Task: estimate the r2SCAN meta-GGA result for Sc5Fe (space group C2/m).
Answer: nearest neighbours (Sc–Fe) 2.64 Å and nearest neighbours (Sc–Sc) 3.06 Å

Task: estimate the HSE06 + spin-orbit coupling result for n-type conduction in orthorhombic barium germanate.
Answer: Seebeck coefficient at 900 K (doping 1e+18 per cm³) -526 μV/K, Seebeck coefficient at 900 K (doping 1e+19 per cm³) -330 μV/K and Seebeck coefficient at 900 K (doping 1e+20 per cm³) -150 μV/K

Q: What does r2SCAN meta-GGA give for Y3WO6(BO3) (space group P63) (remark: signs depend on the cell's orientation)?
A: The Pockels coefficient (r33) is 1.70 pm/V, the Pockels coefficient (r13) is 0.23 pm/V, the Pockels coefficient (r41) is -0.14 pm/V and the Pockels coefficient (r51) is -0.03 pm/V.

Task: estimate the r2SCAN shifted to the HSE06 gap result for Mg2CdO3 (space group Cc).
Answer: refractive index at 589 nm (along c) 1.86, refractive index at 589 nm (along b) 1.87 and refractive index at 589 nm (perpendicular to the bc plane) 1.87

Task: estimate the Stillinger-Weber (force field) result for ordered Cd0.25Zn0.75S (space group Amm2) (biaxial ε_∥ = +0.8%, (001) plane).
Answer: volume 21.2 Å³ per atom

Q: What does OFR2 give for MgLuNi2P2 (space group P-3m1)?
A: The energy of formation is -0.91 eV per atom.

Task: estimate the HSE06 + spin-orbit coupling result for n-type conduction in ordered Mg0.5Zn0.5O (space group P3m1).
Answer: highest power factor over relaxation time (300 K) 2.3 ×10¹⁰ W/(m K² s), highest power factor over relaxation time (600 K) 6.4 ×10¹⁰ W/(m K² s) and highest power factor over relaxation time (900 K) 11 ×10¹⁰ W/(m K² s)

Q: What does r2SCAN meta-GGA give for AgZn11Ga17 (space group Cm)?
A: The plasma frequency is 4.58 eV, the rms Fermi velocity is 6.70 ×10⁵ m/s, the resistivity times mean free path is 17.2 ×10⁻¹⁶ Ω m², the lowest plasma frequency is 4.47 eV, the highest plasma frequency is 4.68 eV and the resistivity times mean free path along best axis is 16.7 ×10⁻¹⁶ Ω m².

Q: What does r2SCAN meta-GGA give for Au4ZnAl2 (space group Pbam)?
A: The plasma frequency is 6.18 eV, the rms Fermi velocity is 10.2 ×10⁵ m/s, the resistivity times mean free path is 13.8 ×10⁻¹⁶ Ω m², the lowest plasma frequency is 5.94 eV, the highest plasma frequency is 6.63 eV and the resistivity times mean free path along best axis is 12.3 ×10⁻¹⁶ Ω m².

Q: What does r2SCAN meta-GGA give for Ba2MgAg6Ga (space group R-3m)?
A: The mean Bader basin volume (Ba) is 31.2 Å³, the mean Bader basin volume (Mg) is 8.8 Å³, the mean Bader basin volume (Ag) is 28.2 Å³ and the mean Bader basin volume (Ga) is 18.5 Å³.

Q: What does r2SCAN meta-GGA give for Heusler Pd2MnGe?
A: The mean Bader charge (Pd) is -0.55 e, the mean Bader charge (Mn) is 0.93 e and the mean Bader charge (Ge) is 0.16 e.

Task: estimate the DFT (PBEsol) result for Hf2TiMnAl3 (space group P6mm) (+2% strain applied along the [11-20] axis).
Answer: density of states within about 0.2 eV of the Fermi level 0.766 states/eV per atom, spin polarisation near the Fermi level 32.75 %, largest spin moment on one atom 1.605 μB, energy relative to the unstrained cell 3.651 meV/atom and uniaxial stress, positive in tension 3.358 GPa

Task: estimate the HSE06+BSE result for thionyl chloride (space group P21/m).
Answer: binding energy of the lowest direct exciton 2.260 eV, energy of the lowest bright exciton 2.622 eV and refractive index at 589 nm with excitons 1.966

Task: estimate the r2SCAN shifted to the HSE06 gap result for HfNF (space group P21/c).
Answer: onset of direct absorption at 1 per μm 4.15 eV, theoretical onset above band gap 0.48 eV, onset of direct absorption at 10 per μm 4.30 eV, direct absorption at 589 nm 0.00 per μm and efficiency of an ideal solar cell 0.5 μm thick by direct absorption 0.0 %

Task: estimate the r2SCAN+rVV10 result for SrCa2Cl6 (space group P-31m).
Answer: electron density of states mass 2.1 m_e, effective density of conduction states at 300 K 7.4e+19 per cm³, distance to the next conduction band 0.30 eV, hole mass 2.8 m_e, hole density of states mass 4.2 m_e and effective density of valence states at 300 K 2.2e+20 per cm³

Q: What does r2SCAN meta-GGA give for Ba3Au2Ge2 (space group Immm)?
A: The electrons per atom (filled shells, Ge 4p) is 3.4 and the band centre from the Fermi level (filled shells, Ge 4p) is -2.10 eV.

Q: What does r2SCAN+U+rVV10 give for Cu5O4(O2) (space group P-1)?
A: The volume is 9.8 Å³ per atom.

Q: What does DFT (PBEsol) give for Mg2Zr (space group P-3m1)?
A: The energy of formation is 0.02 eV per atom.

Q: What does r2SCAN meta-GGA give for Ga2Si2O7 (space group C2/m)?
A: The hole mass (harmonic mean over directions) is 1.622 m_e.

Task: estimate the rMS-RPBEl result for V5Al (space group Cmmm).
Answer: volume 13.7 Å³ per atom

Task: estimate the rVV10 result for Ta5VSe4 (space group Cmmm).
Answer: bulk modulus 77 GPa

Q: What does HSE06 + spin-orbit coupling give for mobile holes (h⁺) in arsenopyrite-type iridium pernitride?
A: The highest power factor over relaxation time (300 K) is 22 ×10¹⁰ W/(m K² s), the highest power factor over relaxation time (600 K) is 59 ×10¹⁰ W/(m K² s) and the highest power factor over relaxation time (900 K) is 97 ×10¹⁰ W/(m K² s).

Task: estimate the r2SCAN meta-GGA result for Mg8Ni2Pd (space group C2/m).
Answer: energy of formation -0.16 eV per atom

Task: estimate the r2SCAN+rVV10 shifted to the HSE06 gap result for C13H7ClN2O2 (space group P-1).
Answer: refractive index at 589 nm (at 11° from a) 1.59, refractive index at 589 nm (at 47° from b) 1.99 and refractive index at 589 nm (at 34° from c) 2.19